| Compound | Space group | Method | Result |
|---|---|---|---|
| Li2Pb3Se6U | C2/m | r²SCAN+rVV10 | unit cell volume 625.4 Å³; number of atoms in the cell 24 |
| rhombohedral TaW$_{4}$S$_{9}$Te | R3m | r²SCAN+D3(BJ) | unit cell volume (hexagonal axes, 45 atoms) 845.5 Å³; volume per atom 18.79 Å³ |
| trigonal GdScWO$_{6}$ | P321 | PBE0 | volume of the conventional unit cell (Z = 3) 344.8 Å³ |
| K2AgSb | Cmcm | SevenNet-l3i5 (machine-learned potential) | volume of the conventional unit cell (16 atoms) 564.9 Å³ |
| Ti3Ta6C7Br2 | P3m1 | r²SCAN+rVV10 | conventional cell volume 232.4 Å³; number of atoms in the cell 18 |
| Zr3TaC2N2 | R-3m | PBEsol | unit cell volume (hexagonal axes, 24 atoms) 282.8 Å³; volume per atom 11.78 Å³ |
| orthorhombic TiTaNb$_{5}$Ru$_{7}$ | Amm2 | r2SCAN | cell volume V 437.8 Å³; number of formula units Z 2; volume per atom 15.63 Å³ |
| hexagonal Sc$_{2}$AsTe | P6$_{3}$/mmc | MACE-MPA-0 (machine-learned potential) | volume of the conventional unit cell (Z = 2) 183.3 Å³; volume per atom 22.91 Å³ |
| trigonal ZrSn$_{3}$S$_{8}$ | P$\bar{3}$m1 | PET-MAD-S 1.6+D3(BJ) (machine-learned potential) | cell volume V 275.5 Å³; number of formula units Z 1; volume per atom 22.96 Å³ |
| Pt7Ag5 | C2/m | EAM (force field) | unit cell volume (24 atoms) 364.6 Å³ |
| FeAl | Pm-3m | PBE | conventional cell volume (2 atoms) 23.73 Å³ |
| trigonal NbMo$_{2}$CrN$_{4}$ | P3m1 | r2SCAN | volume of the unit cell (8 atoms) 78.04 Å³ |